- SbAsSe3 (P21/c): r2SCAN+D4 calculated density 5.14 g cm⁻³, formation energy ΔE_cp relative to the most competing phases 18 meV per atom